DFT results

formula; space group; functional; result
As1 Bi1 Pb1 Rb2 Sn1; Cm; DFT-HSE06; "cell volume (48 atoms) 1841 Å³; volume per atom 38.35 Å³"
CaCu3Ru4O12; Im-3; DFT-PBE; volume of the unit cell (Z = 2) 416.2 Å³
YSiGe; P6/mmm; r2SCAN+SOC; cell volume V (18 atoms) 367.8 Å³
W2RuCo2Si4; P3m1; r2SCAN+rVV10; "conventional cell volume 128.8 Å³; number of formula units Z 1"
Ta2VC3; Immm; PW91; "unit cell volume (Z = 2) 127.0 Å³; volume per atom 10.59 Å³"
Co1 O2 Zn1; P3m1; DFT-PBEsol; "conventional cell volume 137.6 Å³; number of atoms in the cell 12; volume per atom 11.47 Å³"
ZrSe2S; P21/m; HSE06+D3; "volume of the unit cell 170.5 Å³; number of formula units Z 2"
Co2 Ni1 Ru1 Si8; Cmmm; DFT-PBEsol; "unit cell volume 315.8 Å³; number of atoms in the cell 24"
Au1 N2 O4 Tl1; P-1; DFT-r2SCAN; conventional cell volume (8 atoms) 129.0 Å³
YRu2Ge3; Cmcm; DFT-r2SCAN; "unit cell volume 424.1 Å³; number of formula units Z 4"
N5 Zr4; C2/m; DFT-HSE06; volume of the conventional unit cell (18 atoms) 235.0 Å³
Br1 K1 O47 Ru11; P1; optB86b-vdW; "cell volume V 943.2 Å³; number of atoms in the cell 60; volume per atom 15.72 Å³"
Cr1 Ru1 Ta1 Zr1; P4mm; DFT-PBEsol; "conventional cell volume 62.75 Å³; number of formula units Z 1; volume per atom 15.69 Å³"
Mg7 S11 Sn2; Immm; DFT-r2SCAN; "conventional cell volume 824.4 Å³; number of formula units Z 2; volume per atom 20.61 Å³"
Br1 C1 N1; Pmmn; SevenNet-l3i5+D3(BJ) (machine-learned potential); "cell volume 128.0 Å³; number of atoms in the cell 6"
Ba2 Cd3 Mg1; R-3m; r2SCAN+rVV10; "unit-cell volume (hexagonal axes) 545.0 Å³; number of formula units Z 3"